Simulation summary

NiPb<sub>2</sub>TeO<sub>6</sub> in Fm-3m, No. 225 | r2SCAN+U | mean atomic volume: 12.7 Å³ per atom
Ca<sub>3</sub>Li<sub>4</sub>Si<sub>2</sub>N<sub>6</sub> in C2/m, No. 12 | DFT (r2SCAN) | u<sub>rms</sub>(Li) along a at 298 K: 0.102 Å | r.m.s. amplitude of vibration of lithium parallel to the b axis at 298 K: 0.102 Å | rms vibrational amplitude of lithium in the c direction at 298 K: 0.096 Å | u<sub>rms</sub>(Ca) along a at 298 K: 0.090 Å | r.m.s. amplitude of vibration of calcium parallel to the b axis at 298 K: 0.096 Å | rms vibrational amplitude of calcium in the c direction at 298 K: 0.092 Å
3R-MoTe2 in R3m, at 600 K | r2SCAN+rVV10 | frequency at which the normalised accumulated lattice thermal conductivity for 100 nm crystallites reaches 50%: 62 cm-1 | frequency at which the normalised accumulated lattice thermal conductivity for 100 nm crystallites reaches 90%: 101 cm-1
silicon(110)/Ga<sub>2</sub>AsP(100) [zincblende (110)] interface | hybrid DFT (HSE06) (remark: not checked against measurements) | valence-band edge of Si above that of Ga<sub>2</sub>AsP: -0.01 eV | conduction-band edge of Si above that of Ga<sub>2</sub>AsP: -0.65 eV
Ru<sub>2</sub>BaAsP in I4mm, No. 107 | PET-OMAD-S (machine-learned potential) (remark: without LO-TO splitting) | maximum zone-center phonon frequency (no LO-TO splitting): 364 cm-1
C<sub>22</sub>H<sub>16</sub>N<sub>2</sub> in P2<sub>1</sub>/c, No. 14, at 1 GPa | HSE06+D3 | calculated band gap E<sub>g</sub>: 2.62 eV
Ta2Mo2S7Te in P3m1, +0.5% uniaxial strain along [1-100] | HSE06+D3(BJ) | electronic density of states near the Fermi level (within about 0.4 eV): 0.281 states/eV per atom
Mg<sub>2</sub>CsP<sub>3</sub>O<sub>10</sub> in Pbcn, No. 60 | DFT (r2SCAN) | effective mass of electrons along the crystallographic c axis: 0.45 mₑ | electron effective mass along [010]: 0.52 mₑ | effective electron mass in the a direction: 0.55 mₑ
C<sub>3</sub>HI<sub>2</sub>NS in P2<sub>1</sub>/c, No. 14 | r2SCAN+rVV10 | energy separation ΔE to the next valence band: 0.01 eV
Cu<sub>2</sub>NiHf<sub>3</sub> in Cmmm, No. 65 | DFT (r2SCAN) | Im ε<sub>inter</sub> at ħω = 3 eV: 9.7 | Im ε<sub>inter</sub> at ħω = 5 eV: 10
Ag<sub>2</sub>Rb<sub>2</sub>F<sub>7</sub> in P-1, No. 2 | DFT (r2SCAN) | electron effective mass m*: 14.00 mₑ
VTi<sub>2</sub>SbN in Cmcm, No. 63 | DFT (r2SCAN) | nitrogen electric field gradient (V<sub>zz</sub>): -0.39 ×10²¹ V/m² | quadrupole asymmetry parameter for nitrogen: 0.71 | N NQCC (absolute value): 0.191 MHz | N NQR frequency ν<sub>NQR</sub> (highest line): 0.177 MHz
orthorhombic perovskite strontium zirconium trioxide in Pnma, No. 62 | vdW-DF-cx | E<sub>form</sub>: -3.46 eV atom⁻¹; vs lab value: formation enthalpy = -3.6634 eV/atom (298 K)
Ga<sub>2</sub>Au<sub>2</sub>Ni<sub>3</sub> in R-3m, No. 166 | DFT (r2SCAN) | wavelength of the reflectance dip: 460 nm | reflectance at the local minimum of the reflection spectrum: 39 %
fibrous red phosphorus (P) | r2SCAN+rVV10 | 1D u<sub>rms</sub>(P) at 0 K: 0.055 Å
Mn2CoIr in I-4m2 | DFT (r2SCAN) | Im ε<sub>inter</sub> at ħω = 0.5 eV: 34 | Im ε<sub>inter</sub> at ħω = 0.75 eV: 30 | Im ε<sub>inter</sub> at ħω = 1 eV: 36 | Im ε<sub>inter</sub> at ħω = 1.25 eV: 41 | Im ε<sub>inter</sub> at ħω = 1.5 eV: 40 | Im ε<sub>inter</sub> at ħω = 2 eV: 23